| compound | space group | case | functional | result |
|---|---|---|---|---|
| BaLaZn2Sn2 | P-3m1 | - | r²SCAN | cell volume per atom 29.0 Å³/atom |
| RhCu2Be2 | P2/m | - | r²SCAN | cell volume per atom 10.4 Å³/atom |
| KLiSiF6 | P42/mmc | - | r²SCAN | density 2.80 g/cm³; E_coh 4.73 eV per atom |
| Ba5As3H | P63/mcm | - | r2SCAN+rVV10 | computed energy gap 0.89 eV |
| NaNGeO | R3m | - | GGA-PBE | harmonic mean of the directional hole effective masses 1.426 mₑ |
| Ba center in 20-nm-thick Ga23In13N36 | - | - | HSE06 with charge correction | energy of the defect level above the VB edge 1.032 eV |
| orthorhombic MnCoSi | Pnma | transition: Curie | PBE force theorem, Monte Carlo | magnetic ordering temperature TC (force theorem) 575 K |
| Na2ZrTeO6 | R-3 | - | r²SCAN | computed energy gap 3.52 eV |
| Li4BeO2(O2) | Cmcm | - | HSE | computed energy gap 5.52 eV |
| Ra2MgF6 | Fm-3m | - | r²SCAN | density 6.86 g/cm³; decomposition energy ΔEd (compound minus competing phases) 38 meV per atom; E_coh 5.07 eV per atom |
| alpha-NaOH | Cmcm | - | r²SCAN | high-frequency dielectric constant 2.23; lowest optical phonon frequency at Γ -212 1/cm; highest Γ-point phonon frequency including LO–TO splitting 3773 1/cm |
| GaBP2 | P3m1 | (0001) in-plane biaxial strain of -1% | GGA-PBEsol | Debye temperature from elastic constants 617.5 K |